DFT results

formula  space group  functional  result
tetragonal Sn2Nb2ZrHf  #107  DFT (r2SCAN)  conventional cell volume 252.7 Å³; number of formula units Z 2
triclinic HgMgPO4  #2  r2SCAN+rVV10  conventional cell volume 184.4 Å³; number of atoms in the cell 14
orthorhombic TiMnMg14O16  #47  r2SCAN+U  conventional cell volume (Z = 1) 305.6 Å³
tetragonal Nb2NiO6  #136  DFT (r2SCAN)  conventional cell volume (Z = 2) 202.7 Å³
orthorhombic ordered CsPbICl1.5Br0.5  #38  hybrid DFT (HSE06)  conventional cell volume 818.8 Å³; number of atoms in the cell 20
rhombohedral NbTaLiNaSe6  #146  MACE-MPA-0+D3(BJ) (machine-learned potential)  conventional cell volume (hexagonal axes) 676.6 Å³; number of formula units Z 3; volume per atom 22.55 Å³
Li2CuAs  Fm-3m  PET-MAD-S 1.6 (machine-learned potential)  conventional cell volume (Z = 4) 212.9 Å³
NaCl-type ScS  -  MACE-MPA-0 (machine-learned potential)  conventional cell volume (Z = 4) 140.9 Å³; volume per atom 17.61 Å³
rhombohedral Re2WV2  #166  hybrid DFT (HSE06)  conventional cell volume (hexagonal axes, Z = 3) 211.6 Å³
orthorhombic Ti2HfB4  #71  DFT (r2SCAN)  conventional cell volume (14 atoms) 144.5 Å³
Ti3VN4  Cmmm  PET-OMAD-S (machine-learned potential)  conventional cell volume 145.2 Å³; number of atoms in the cell 16
MgCuO2  P-4m2  DFT-PBEsol  conventional cell volume (Z = 1) 42.47 Å³